According to r²SCAN, NbVSn4 (I4/mcm) has a total magnetic moment of 0.05 μB per formula unit.
According to HISS, Mn3Nb2Sn (R-3m) (remark: another spin order may be lower) has a total magnetic moment of 12.20 μB per formula unit.
At the r²SCAN level, Hf5P10Pa2U2 (P-1) shows a total magnetic moment of 0.00 μB per formula unit.
According to optPBE-vdW, CrFe6Mo2Si3 (Immm) (remark: another spin order may be lower) has a total magnetic moment of 5.49 μB per formula unit.